Q: What does r2SCAN give for LaPtSi$_2$ (Cmcm) (remark: metallic, and in good metals electrons carry most of the heat)?
A: The electronic contribution to the thermal conductivity at 300 K (Wiedemann–Franz law) is 38 W/m-K, the B/G is 1.92, the v$_l$ is 5.06 km s⁻¹, the shear wave velocity is 2.81 km s⁻¹, the average sound velocity is 3.13 km s⁻¹, the Debye temperature θ$_D$ is 345 K and the lower limit of lattice thermal conductivity is 0.81 W/m-K.